First-principles data

1. trigonal PbMgS2 (P3m1, trigonal): rev-vdW-DF2 unit-cell volume (4 atoms) 112.6 Å³
2. monoclinic Li4Mo3O8 (Cm, monoclinic): r²SCAN unit-cell volume (30 atoms) 287.1 Å³
3. trigonal InGa5P6 (P3m1, trigonal): r²SCAN unit cell volume (12 atoms) 253.6 Å³
4. tetragonal GaAl5P6 (P-4m2, tetragonal): r²SCAN volume of the unit cell (12 atoms) 245.4 Å³, volume per atom 20.45 Å³
5. ZrTiGe2Si2 (P2): PBE cell volume V 196.7 Å³, number of formula units Z 2
6. monoclinic TaNbGe2As6 (C2/m, monoclinic): r2SCAN+rVV10 volume of the conventional unit cell 3219 Å³, number of formula units Z 16
7. orthorhombic Ga4AlP3As2 (Imm2, orthorhombic): LDA cell volume V 418.1 Å³, number of formula units Z 2
8. orthorhombic Zr4N4At3I (Fmm2, orthorhombic): PET-MAD-S 1.6+D3(BJ) (machine-learned potential) cell volume V 1197 Å³, number of atoms in the cell 48
9. monoclinic Ca3Mg7Ir4 (C2/m, monoclinic): r²SCAN cell volume V 578.2 Å³, number of formula units Z 2
10. orthorhombic IrPd2 (Cmmm, orthorhombic): PBE unit-cell volume 180.5 Å³, number of formula units Z 4
11. orthorhombic Tl2Si2O5 (Pbcn, orthorhombic): HSEsol volume of the conventional unit cell (Z = 4) 617.4 Å³
12. Sr2SiO4 (I4/mmm): rigid-ion Morse (force field) volume of the unit cell (Z = 2) 174.8 Å³
13. tetragonal Sr2HfTiO6 (P4/mmm, tetragonal): PBE unit cell volume 132.4 Å³, number of formula units Z 1, volume per atom 13.24 Å³
14. β-Lu2Si2O7: HSE06 volume of the conventional unit cell 277.6 Å³, number of atoms in the cell 22
15. cubic HgCr2O4 (Fd-3m, cubic): r²SCAN unit cell volume 656.3 Å³, number of atoms in the cell 56, volume per atom 11.72 Å³
16. Cr3Ni3Pd (P4/mmm): r²SCAN unit cell volume 345.0 Å³, number of formula units Z 4
17. rhombohedral ZnAlSbSe (R3m, rhombohedral): LDA unit cell volume (hexagonal axes) 301.7 Å³, number of formula units Z 3
18. cubic HfRh3B (Pm-3m, cubic): r²SCAN unit cell volume 68.75 Å³, number of formula units Z 1, volume per atom 13.75 Å³
19. orthorhombic Ni3GeSe4 (Amm2, orthorhombic): PBEsol unit cell volume (Z = 2) 309.9 Å³
20. MgCd4Se5 (I-4): r2SCAN+rVV10 conventional cell volume 557.6 Å³, number of atoms in the cell 20
21. tetragonal In4GeTe5 (I4/m, tetragonal): r2SCAN+rVV10 conventional cell volume (20 atoms) 578.6 Å³, volume per atom 28.93 Å³
22. tetragonal BaMgAg2Si (I-4m2, tetragonal): PET-MAD-S 1.6 (machine-learned potential) unit cell volume 237.2 Å³, number of formula units Z 2
23. monoclinic Tb2W2C3 (C2/m, monoclinic): r²SCAN unit-cell volume (14 atoms) 208.2 Å³, volume per atom 14.87 Å³
24. monoclinic CuRuBr6 (C2/m, monoclinic): r2SCAN+rVV10 volume of the unit cell (Z = 2) 425.9 Å³